r²SCAN+DMFT at 600 K with a fixed double counting run on iron nickel silicide (Fe2NiSi) in F-43m, double counting: fixed, bands: r2scan, kelvin: 600 finished: relative resistivity variation (assumed scattering rate 1/τ → 0.1/τ) = 1 %, DMFT power factor in the paramagnetic state at 600 K = 3.6 μW/(cm K²), κ_el (DMFT, PM phase, T = 600 K) = 9.5 W/(m·K)